Computed values

Formula, Space group, Functional, Volume of the unit cell (16 atoms) [Å³]
AgInS2, P2_12_12_1, r²SCAN, 396.8